First-principles data

| compound | space group | theory | result |
|---|---|---|---|
| Na2In2SiS6 | Cc | BLYP | volume of the conventional unit cell (Z = 4) 1219 Å³ |
| Hf₂Ti₂C | No. 164 | MACE-MPA-0 (machine-learned potential) | volume of the conventional unit cell (Z = 1) 85.02 Å³ |
| ThS₃ | No. 11 | r²SCAN+rVV10 | volume of the conventional unit cell (8 atoms) 204.7 Å³ |
| Pb₂HgSe₃ | No. 164 | DFT (r2SCAN) | volume of the conventional unit cell (6 atoms) 163.8 Å³; volume per atom 27.30 Å³ |